First-principles data

Formula	Space group	Functional	Result
O5PuRbSr2	Immm	r2SCAN	electron DOS mass m_de 23 m₀; N_C (300 K) 2.7e+21 per cm³; energy of the next same-spin conduction band above the lowest conduction band 0.10 eV; m_h 3.7 m₀; hole DOS mass m_dh 4.6 m₀; N_V (300 K) 2.5e+20 per cm³
F8Ni2Pd	C2/m	r2SCAN+U	electron DOS mass m_de 9.7 m₀; N_C (300 K) 7.6e+20 per cm³; energy of the next same-spin conduction band above the lowest conduction band 0.02 eV; m_h 9.4 m₀; hole DOS mass m_dh 10 m₀; N_V (300 K) 8.4e+20 per cm³
BaHgPdF6	C2	r2SCAN	electron DOS mass m_de 3.4 m₀; N_C (300 K) 1.6e+20 per cm³; energy separation to the next conduction band 0.67 eV; m_h 1.4 m₀; hole DOS mass m_dh 5.4 m₀; N_V (300 K) 3.1e+20 per cm³
Cu2K2O12S3	P212121	r2SCAN	electron DOS mass m_de 15 m₀; N_C (300 K) 1.5e+21 per cm³; energy of the next same-spin conduction band above the lowest conduction band 0.00 eV; spin splitting between the conduction band edges 0.10 eV; m_h 4.0 m₀; hole DOS mass m_dh 6.6 m₀
Ag3BiSe3	R3c	r2SCAN+rVV10	electron DOS mass m_de 1.4 m₀; N_C (300 K) 4.1e+19 per cm³; energy separation to the next conduction band 0.27 eV; m_h 0.37 m₀; hole DOS mass m_dh 0.38 m₀; N_V (300 K) 5.8e+18 per cm³
In2SeS	P3m1	r2SCAN+rVV10	electron DOS mass m_de 0.21 m₀; N_C (300 K) 2.4e+18 per cm³; energy separation to the next conduction band 2.01 eV; m_h 0.68 m₀; hole DOS mass m_dh 1.0 m₀; N_V (300 K) 2.7e+19 per cm³
silver(I) arsenate (Ag3AsO4)	C2/c	r2SCAN	electron DOS mass m_de 0.56 m₀; N_C (300 K) 1.1e+19 per cm³; energy separation to the next conduction band 2.19 eV; m_h 2.0 m₀; hole DOS mass m_dh 3.1 m₀; N_V (300 K) 1.4e+20 per cm³
C18H18N4O8S2Zn	P-1	r2SCAN+rVV10	electron DOS mass m_de 15 m₀; N_C (300 K) 1.4e+21 per cm³; energy separation to the next conduction band 0.06 eV; m_h 5.8 m₀; hole DOS mass m_dh 6.3 m₀; N_V (300 K) 3.9e+20 per cm³
Cs5RbZnCoO5	Cm	r2SCAN+U+rVV10	electron DOS mass m_de 0.30 m₀; N_C (300 K) 4.1e+18 per cm³; energy of the next same-spin conduction band above the lowest conduction band 1.37 eV; spin splitting between the conduction band edges 0.16 eV; m_h 41 m₀; hole DOS mass m_dh 12 m₀
palladium tetrachloride (PdCl4)	C2/c	r2SCAN+rVV10	electron DOS mass m_de 6.6 m₀; N_C (300 K) 4.3e+20 per cm³; energy separation to the next conduction band 0.00 eV; m_h 2.7 m₀; hole DOS mass m_dh 2.9 m₀; N_V (300 K) 1.3e+20 per cm³
C9H21ClF3N3Si	R3c	r2SCAN+rVV10	electron DOS mass m_de 2.0 m₀; N_C (300 K) 7.3e+19 per cm³; energy separation to the next conduction band 0.04 eV; hole DOS mass m_dh 31 m₀; N_V (300 K) 4.3e+21 per cm³; energy spacing of the two uppermost valence bands 0.00 eV
IO9SmV2	Pbcm	r2SCAN	electron DOS mass m_de 11 m₀; N_C (300 K) 9.8e+20 per cm³; energy separation to the next conduction band 0.00 eV; m_h 5.6 m₀; hole DOS mass m_dh 6.6 m₀; N_V (300 K) 4.2e+20 per cm³
SrGa2S4	I422	r2SCAN	electron DOS mass m_de 0.45 m₀; N_C (300 K) 7.5e+18 per cm³; energy separation to the next conduction band 1.74 eV; m_h 0.97 m₀; hole DOS mass m_dh 3.4 m₀; N_V (300 K) 1.6e+20 per cm³
O4PdPu	P21/c	r2SCAN	electron DOS mass m_de 7.2 m₀; N_C (300 K) 4.9e+20 per cm³; energy of the next same-spin conduction band above the lowest conduction band 0.00 eV; m_h 1.7 m₀; hole DOS mass m_dh 2.6 m₀; N_V (300 K) 1e+20 per cm³
MgZnS2	Pmc21	r2SCAN	electron DOS mass m_de 0.25 m₀; N_C (300 K) 3.1e+18 per cm³; energy separation to the next conduction band 0.82 eV; m_h 1.7 m₀; hole DOS mass m_dh 3.1 m₀; N_V (300 K) 1.4e+20 per cm³
InO4Rb2Tl	P2/m	r2SCAN	electron DOS mass m_de 0.31 m₀; N_C (300 K) 4.4e+18 per cm³; energy separation to the next conduction band 3.16 eV; m_h 2.0 m₀; hole DOS mass m_dh 3.1 m₀; N_V (300 K) 1.4e+20 per cm³
AlSbSr2Te5	Cmc21	r2SCAN+rVV10	electron DOS mass m_de 0.88 m₀; N_C (300 K) 2.1e+19 per cm³; energy separation to the next conduction band 0.00 eV; m_h 0.43 m₀; hole DOS mass m_dh 0.72 m₀; N_V (300 K) 1.5e+19 per cm³
BaBr6CaSr	P-31c	r2SCAN+rVV10	electron DOS mass m_de 0.38 m₀; N_C (300 K) 5.9e+18 per cm³; energy separation to the next conduction band 0.58 eV; m_h 2.8 m₀; hole DOS mass m_dh 4.5 m₀; N_V (300 K) 2.4e+20 per cm³
N4Np2Sr	I41/amd	r2SCAN	electron DOS mass m_de 5.7 m₀; N_C (300 K) 3.4e+20 per cm³; energy of the next same-spin conduction band above the lowest conduction band 0.00 eV; spin splitting between the conduction band edges 0.56 eV; m_h 2.8 m₀; hole DOS mass m_dh 2.7 m₀
BF3H3N	Pbca	r2SCAN+rVV10	electron DOS mass m_de 0.61 m₀; N_C (300 K) 1.2e+19 per cm³; energy separation to the next conduction band 1.49 eV; m_h 9.3 m₀; hole DOS mass m_dh 9.4 m₀; N_V (300 K) 7.3e+20 per cm³
CeGeI2La	P3m1	r2SCAN+rVV10	electron DOS mass m_de 1.2 m₀; N_C (300 K) 3.1e+19 per cm³; energy of the next same-spin conduction band above the lowest conduction band 0.00 eV; hole DOS mass m_dh 19 m₀; N_V (300 K) 2e+21 per cm³; E(VB) − E(VB−1) in the spin channel of the valence-band maximum 0.36 eV
H6MnNaSr	F-43m	r2SCAN	electron DOS mass m_de 5.4 m₀; N_C (300 K) 3.2e+20 per cm³; energy of the next same-spin conduction band above the lowest conduction band 0.00 eV; m_h 11 m₀; hole DOS mass m_dh 11 m₀; N_V (300 K) 9.7e+20 per cm³
RbSeTl	P3m1	r2SCAN+rVV10	electron DOS mass m_de 0.37 m₀; N_C (300 K) 5.6e+18 per cm³; energy separation to the next conduction band 2.62 eV; m_h 1.1 m₀; hole DOS mass m_dh 3.6 m₀; N_V (300 K) 1.7e+20 per cm³
C24H22Br6N4O2Pt	P-1	r2SCAN+rVV10	electron DOS mass m_de 5.4 m₀; N_C (300 K) 3.2e+20 per cm³; energy separation to the next conduction band 0.02 eV; m_h 17 m₀; hole DOS mass m_dh 13 m₀; N_V (300 K) 1.1e+21 per cm³